{"compound": "SrV3O7", "space_group": "Pnma", "system": "at 600 K", "method": "r2SCAN+U", "a-axis lattice thermal conductivity [W/mK]": 1.1, "κL,b [W/mK]": 2.6, "lattice part of the thermal conductivity along c [W/mK]": 2.0}
{"compound": "dilithium 4,4'-biphenyldicarboxylate (C14H8Li2O4)", "system": "electrons in the conduction band", "method": "r2SCAN+SOC", "Seebeck coefficient S at room temperature and doping concentration 1e+18 cm⁻³ [μV K⁻¹]": -693, "Seebeck coefficient S at room temperature and doping concentration 1e+19 cm⁻³ [μV K⁻¹]": -495, "Seebeck coefficient S at room temperature and doping concentration 1e+20 cm⁻³ [μV K⁻¹]": -298, "Seebeck coefficient S at room temperature and doping concentration 1e+21 cm⁻³ [μV K⁻¹]": -108}
{"compound": "FeAuAl2", "space_group": "P4/mmm", "method": "DFT-r2SCAN", "TN [K]": 665, "T_MFA [K]": 916, "Curie-Weiss temperature θCW [K]": -930, "magnon bandwidth W [meV]": 459}
{"compound": "ScMoO4Cl", "space_group": "P4/nmm", "method": "DFT-r2SCAN", "energy above the convex hull [meV/atom]": 0.0, "cohesive energy (E_coh) [eV per atom]": 5.82, "ρ [g/cc]": 3.20}
{"compound": "Cd4S3Se", "space_group": "Cm", "method": "r2SCAN+rVV10", "volume per atom [Å³ per atom]": 25.8}
{"compound": "NbPtS4", "space_group": "P-3m1", "system": "Sb(S) center (next to 3 Nb), substituted fraction x = 1/16", "method": "DFT-r2SCAN", "remark": "doubtful: it includes the strain energy of another functional's geometry", "substitutional energy [eV]": 1.94}
{"compound": "RaSr2F6", "space_group": "I4/mmm", "method": "DFT-r2SCAN", "ΔHf [eV per atom]": -4.16}
{"compound": "AsSeS", "space_group": "C2/m", "system": "free holes", "method": "r2SCAN+SOC", "remark": "The undoped crystal's own electrons and holes change the coefficient by 10 μV/K or more up to 10¹⁹ per cm³ at 600 K and up to 10²⁰ at 900 K, and the second set's often at heavier doping and lower temperature too. Those values, of which some even have their sign reversed, hang on the gap, and on giving electrons and holes the same relaxation time. r2SCAN usually makes a gap too narrow. HSE06 gives these bands a gap of 0.69 eV", "Seebeck coefficient S at T = 900 K and doping concentration 1e+18 cm⁻³ [μV K⁻¹]": -19, "Seebeck coefficient S at T = 900 K and doping concentration 1e+19 cm⁻³ [μV K⁻¹]": 48, "Seebeck coefficient S at T = 900 K and doping concentration 1e+20 cm⁻³ [μV K⁻¹]": 310, "Seebeck coefficient S at T = 900 K and doping concentration 1e+21 cm⁻³ [μV K⁻¹]": 179}